Calculated properties

| Compound | Symmetry | Method | Result |
|---|---|---|---|
| cubic TiVTc2 | Fm-3m | r2SCAN meta-GGA | cell volume (Z = 4) 226.1 Å³ |
| Hf4ZrTiSi2O16 | P-4m2 | PET-OMat-S (machine-learned potential) | cell volume 287.3 Å³; number of atoms in the cell 24 |
| cubic lithium hexafluoroantimonate(V) | Fm-3m | DFT (PBEsol) | cell volume (32 atoms) 488.4 Å³; volume per atom 15.26 Å³ |
| CsInMoS4 | F-43m | PET-OMat-S (machine-learned potential) | cell volume (Z = 4) 1634 Å³ |